Computed values

At the r²SCAN level, orthorhombic cobalt monoboride (CoB) (No. 62) (remark: doubtful: two programs disagree under PBEsol) shows an extinction coefficient at 589 nm of 3.853 and an extinction coefficient at 193 nm of 1.809.
According to OFR2, rhombohedral Hf2S6V (No. 148) (at 2 GPa) (remark: doubtful) has an extinction coefficient at 589 nm of 1.504.
At the HSE12s level, monoclinic CuF2H4O2 (No. 12) shows an extinction coefficient at 589 nm of 0.000 and an extinction coefficient at 193 nm of 0.000.